With r2SCAN+rVV10, we obtain for the (001) facet of La$_2$YHfAs$_4$ [P2/m] (top layer half a layer of La, then 2 As) a work function φ of 2.27 eV. With r2SCAN, we obtain for K$_3$BiOs$_2$O$_9$ [P$\bar{3}$m1] a per-atom electron population of the occupied Os(5d) states of 5.1, a band center ε_5d − E$_F$ of occupied Os states of -5.32 eV, a per-atom electron population of the occupied O(2p) states of 4.9 and a band center ε_2p − E$_F$ of occupied O states of -3.81 eV. With r2SCAN, we obtain for BaRh$_2$Ge$_4$S$_6$ [Pbca] (at 600 K) a median free path ℓ of the phonons that carry heat of 23 nm, a median heat-carrier speed of 2.6 km s⁻¹ and a median lifetime of heat-carrying phonons of 8.7 ps. Calculations on a Li-on-Cd substitution (LiCd) in HgCd$_2$SeS$_2$ [Cmc2$_1$] with HSE06 yield a (-1/+1) thermodynamic transition level above the valence band edge of 0.22 eV and a (-1/+1) thermodynamic transition level below the conduction band edge of 1.17 eV.